Calculated properties

Q: What does r2SCAN give for Cu3 Zn5 (space group #65)?
A: The resistivity times mean free path along worst axis is 8.95 ×10⁻¹⁶ Ω m².

Q: What does r2SCAN+rVV10 give for amorphous In29Zn29Sn25Ga17 oxide (remark: a learned potential made the glass)?
A: The density is 6.215 g/cm³, the Young's modulus is 111.215 GPa, the mean coordination of the cations is 5.104, the mean bond length is 2.047 Å and the formation energy is -1.761 eV/atom.

Q: What does r2SCAN+U give for Ba2 Fe3 La1 O8 (space group #123)?
A: The quadrupole coupling size (La) is 40.3 MHz and the highest NQR line (La) is 8.63 MHz.

Task: estimate the r2SCAN result for Ge2 Ta1 (space group #129).
Answer: mean interband ε2 from 800 to 2500 nm 15

Task: estimate the PET-OMAD-S (machine-learned potential) result for Al3GaPAsSb2 (space group Amm2).
Answer: lowest optical phonon at the zone centre (negative if imaginary) 53.16 cm⁻¹

Task: estimate the revTPSS result for the neutral Hf vacancy in Hf1 Sb1 Y1 (space group #129) (cell size N$_{atoms}$ = 24).
Answer: density of states within about 0.4 eV of the Fermi level 0.793 states/eV per atom

Q: What does r2SCAN give for B2 Fe1 Mn2 (space group #65)?
A: The field gradient Vzz (Mn) is 1.07 ×10²¹ V/m², the field gradient's asymmetry (Mn) is 0.37, the quadrupole coupling size (Mn) is 8.52 MHz, the highest NQR line (Mn) is 2.49 MHz, the field gradient Vzz (Fe) is -2.20 ×10²¹ V/m² and the field gradient's asymmetry (Fe) is 0.30.

Q: What does r2SCAN give for Au1 La4 N2 (space group #63)?
A: The cohesive energy is 5.18 eV/atom, the density is 7.77 g/cm³ and the formation energy with spin-orbit coupling is -1.090 eV/atom.

Task: estimate the r2SCAN+rVV10 result for C$_{13}$H$_{12}$F$_{3}$N$_{5}$ (space group #2).
Answer: mean Bader basin volume (C) 8.7 Å³, mean Bader basin volume (H) 6.5 Å³, mean Bader basin volume (N) 13.2 Å³ and mean Bader basin volume (F) 15.2 Å³

Task: estimate the r2SCAN+U result for Cu16 Gd7 O32 Ta1 (space group #5).
Answer: density 7.59 g/cm³ and energy above competing phases 28 meV/atom

Task: estimate the HSE06 result for CrBON (space group Pmc21).
Answer: computed least direct gap 2.43 eV

Q: What does HSE06 give for Cd1 I1 O2 Sb1 (space group #11)?
A: The electron effective mass is 0.46 m_e.

Task: estimate the r2SCAN+U result for Cr1 Ga1 Mn2 O6 (space group #1).
Answer: elastic constant (C11) 341 GPa, elastic constant (C12) 160 GPa, elastic constant (C13) 137 GPa, elastic constant (C22) 326 GPa, elastic constant (C23) 143 GPa and elastic constant (C33) 317 GPa

Q: What does r2SCAN give for As3 Fe4 Ge1 (space group #6)?
A: The plasma frequency is 2.14 eV, the rms Fermi velocity is 2.27 ×10⁵ m/s, the resistivity times mean free path is 26.2 ×10⁻¹⁶ Ω m², the lowest plasma frequency is 1.40 eV, the highest plasma frequency is 2.63 eV and the resistivity times mean free path along best axis is 17.7 ×10⁻¹⁶ Ω m².

Q: What does MACE-MPA-0 (machine-learned potential) give for Al5 Co2 Ir2 Ni1 (space group #2) (C2/m ordering)?
A: The energy relative to the Cm order is 2.122 meV/atom.

Task: estimate the HSE06 result for Mn1 Ru1 Se2 (space group #115).
Answer: computed band gap 0.0 eV